At the Ziman's formula (on r2SCAN's electron-phonon coupling, with PBEsol's spin-orbit correction) level, the zirconium tantalum boride ZrTaB₄ (space group No. 71) shows a rise of the phonon-limited resistivity with temperature at 300 K in r2SCAN, with any correction for spin-orbit coupling of 0.465 % per K.